PET-OMat-S (machine-learned potential) gives Fe2Pt2MnNi2 intermetallic (C2/m) a volume of 12.0 Å³ per atom.

DFT-r2SCAN gives CaTiSb(PO4)3 (R3c) a volume of 13.6 Å³ per atom.